Simulation summary

Q: What does r2SCAN+U give for Co2InSnO6 (R3)?
A: The shortest Co–O distance is 1.94 Å, the shortest Sn–O distance is 2.04 Å and the shortest In–O distance is 2.11 Å.

Q: What does r²SCAN give for ScIrSn2 (Cmcm)?
A: The shortest Ir–Sn distance is 2.71 Å and the shortest Sc–Ir distance is 2.92 Å.